DFT results

With r2SCAN+rVV10, we obtain for KSbBr6 (space group P42/m, tetragonal) an atomic volume of 34.6 Å³/atom. Calculations on MgNi4P3 (space group P4/mmm, tetragonal) with r2SCAN yield a plasma frequency of 4.82 eV, a root mean square (RMS) electron velocity on the Fermi surface of 4.65 ×10⁵ m/s, a product of resistivity and mean free path of 10.3 ×10⁻¹⁶ Ω m², a lowest plasma frequency ω_p of 3.86 eV, a largest principal value of ω_p of 5.23 eV and a figure of merit ρλ along the optimal transport axis of 8.90 ×10⁻¹⁶ Ω m². Calculations on Na vacancy in KNaTe (space group Pnma) with r2SCAN+rVV10 with HSE06 band edges (remark: further charges may be stable) yield a 300 K emission peak width (FWHM) for capture of a CBM electron by the 0 charge state of 0.35 eV. Calculations on Sc3Zr2NbN6 (space group C2/m, monoclinic) with r2SCAN yield a second-order elastic constant C11 of 469 GPa, a second-order elastic constant C12 of 125 GPa, a second-order elastic constant C13 of 141 GPa, a second-order elastic constant C22 of 472 GPa, a second-order elastic constant C23 of 143 GPa and a second-order elastic constant C33 of 457 GPa. With r2SCAN+rVV10 shifted to the HSE06 gap, we obtain for C17H14BrFO2S (space group P-1, triclinic) a n(0) of 1.83, an ε_∞ of 3.34, an index of refraction at 589 nm of 1.88, a Δn(λ → ∞) of 0.208, an optical anisotropy Δn (589 nm) of 0.235 and an Abbe number of 21. Calculations on Nb3C2 (space group Fddd) with r2SCAN yield a second-order elastic constant C44 of 127 GPa, a second-order elastic constant C55 of 111 GPa and a second-order elastic constant C66 of 121 GPa. Calculations on Ag2CuAsS4 (space group I-42m) with PBEsol yield a ΔH_f of -0.12 eV/atom. With r2SCAN, we obtain for Ag3Zn2 (space group Fdd2, orthorhombic) a C_abs/V of a small sphere in water (400–700 nm) of 13 μm²/μm³ and a C_abs/V of a small sphere in water (700–1350 nm) of 3.0 μm²/μm³.